Calculated properties

Q: What does v2-sregTM give for TiWB2 (Amm2)?
A: The N(E) within ~0.2 eV of EF is 0.209 states/eV per atom.

Task: estimate the DFT (r2SCAN) result for YSc2P3 (Immm).
Answer: formation enthalpy -1.72 eV/atom

Task: estimate the DFT (r2SCAN) result for scheelite-type lithium yttrium molybdate (I4̄).
Answer: formation enthalpy -2.61 eV/atom

Q: What does r2SCAN+rVV10 give for Rb₄CdSb₂ (R3̄m)?
A: The EFG tensor eigenvalue Vzz for Cd is -28.0 ×10²¹ V/m², the asymmetry parameter of the electric field gradient at Cd is 0.00, the EFG tensor eigenvalue Vzz for Sb is 16.6 ×10²¹ V/m², the asymmetry parameter of the electric field gradient at Sb is 0.00, the magnitude of the Sb quadrupole coupling constant is 218 MHz and the highest zero-field quadrupole resonance frequency of the Sb nuclei is 65.5 MHz.

Q: What does DFT (r2SCAN) give for CaGa₂Se₂S₂ (Cccm) (at 300 K)?
A: The a-axis lattice thermal conductivity is 2.5 W/m·K, the b-direction phonon thermal conductivity kph is 1.1 W/m·K and the lattice thermal conductivity along the c axis is 0.89 W/m·K.

Task: estimate the r2SCAN+rVV10 result for SrGa2Te4 (I4/m).
Answer: band center ε_5p − E_VBM of occupied Te states -1.92 eV

Q: What does r2SCAN+rVV10 give for NbTe₃ (Cmcm)?
A: The monolayer thickness excluding van der Waals radii is 6.67 Å, the interlayer spacing in the crystal is 10.05 Å and the nearest atom-pair distance across the interlayer gap is 3.90 Å.

Q: What does MS-PBEl give for L12 FePd₃ (at 2.5 GPa)?
A: The N(E) within ~0.2 eV of EF is 0.702 states/eV per atom, the average electron speed at the Fermi level is 3.740 10⁵ m/s, the spin polarisation near the Fermi level is -42.71 % and the maximum spin magnetic moment on a single atom is 3.434 μB.
In the lab, FePd3 (ordered, Pm-3m) at ambient pressure shows an ordered moment of 3.1 μB (for Fe).

Q: What does DFT (r2SCAN) give for ZnBeTe₂ (I4̄2d)?
A: The reflectance at a wavelength of 58.4 nm from time-dependent density functional theory is 3.5 %, the reflectance at a wavelength of 30.4 nm from time-dependent density functional theory is 0.04 %, the TD-DFT optical penetration depth δp at λ = 58.4 nm is 36.6 nm and the TD-DFT optical penetration depth δp at λ = 30.4 nm is 66.5 nm.

Task: estimate the DFT (PBEsol) result for TaRu₂ (P6₃/mmc).
Answer: lowest Γ-point phonon frequency excluding acoustic modes (imaginary reported as negative) -44.91 cm^-1

Q: What does DFT (r2SCAN) give for BeSO4 (I-4) (at 600 K)?
A: The frequency at 50% cumulative lattice thermal conductivity is 116 cm^-1 and the frequency at 90% cumulative lattice thermal conductivity is 267 cm^-1.

Q: What does DFT (r2SCAN) give for CuAl₂S₄ (Fd3̄m)?
A: The Fermi-level DOS projected onto Cu 3d orbitals (per eV per Cu atom) is 1.08, the Fermi-level DOS projected onto Al 3p orbitals (per eV per Al atom) is 0.030 and the Fermi-level DOS projected onto S 3p orbitals (per eV per S atom) is 0.60.

Task: estimate the r2SCAN with HSE06 band edges result for the K–H-terminated diamond(110) interface (remark: this method failed its lab check).
Answer: barrier height ΦBn 3.40 eV and barrier height ΦBp 1.90 eV

Q: What does r2SCAN+rVV10 give for bismuth selenide (P2₁/m)?
A: The elastic modulus c46 is 1.4 GPa.

Q: What does r2SCAN+rVV10 give for alpha-tin monosulfide (Pnma)?
A: The elastic modulus c44 is 38.0 GPa, the elastic modulus c55 is 25.1 GPa and the elastic modulus c66 is 26.9 GPa.

Task: estimate the HSE12s result for CaAg6Ge2 (P4/mmm) (-2% biaxial strain in the (001) plane).
Answer: mean atomic volume 19.3 Å3/atom

Task: estimate the DFT (r2SCAN) result for LaAlTe₂ (Pm) (-1.2% uniaxial strain along [001]).
Answer: lowest Γ-point phonon frequency excluding acoustic modes (imaginary reported as negative) 76.85 cm^-1

Q: What does hybrid DFT (HSE06) give for Y at the Cd position in cadmoselite (cadmium selenide) (remark: further charges may be stable)?
A: The (+/0) level relative to the valence band maximum is 1.57 eV and the (+/0) level's depth below the conduction band minimum is 0.02 eV.

Q: What does DFT (r2SCAN) give for BaY(BO₃)₂ (C2/c)?
A: The 2p orbital population per O atom (occupied states) is 4.9 and the EF-referenced center of mass of the occupied O 2p partial DOS is -2.44 eV.

Task: estimate the r2SCAN+rVV10 result for CaLaSb₄ (Cmmm).
Answer: Sb–Sb nearest-neighbor distance 3.06 Å, shortest Ca–Sb bond length 3.27 Å and shortest La–Sb bond length 3.34 Å

Task: estimate the DFT (r2SCAN) result for MgNb₃O₈ (Cm).
Answer: electron effective mass 2.70 m0

Q: What does DFT (PBEsol) give for Ag at the Cu position (site 2 of 4) in SrCa₃Cu₄ (P3m1) (1 in 16)?
A: The substitution energy E_sub is -0.09 eV.

Q: What does r2SCAN+SOC give for electrons in InB5O8(OH)2 (C2)?
A: The largest ratio of power factor to scattering time at 300 K is 3.7 ×10¹⁰ W/(m K² s), the largest ratio of power factor to scattering time at 600 K is 6.5 ×10¹⁰ W/(m K² s) and the largest ratio of power factor to scattering time at 900 K is 6.7 ×10¹⁰ W/(m K² s).

Task: estimate the hybrid DFT (HSE06) result for a Nb vacancy defect in indium niobate (P2/c) (remark: further charges may be stable).
Answer: (4-/5-) level relative to the valence band maximum 2.73 eV and (4-/5-) level's depth below the conduction band minimum 2.14 eV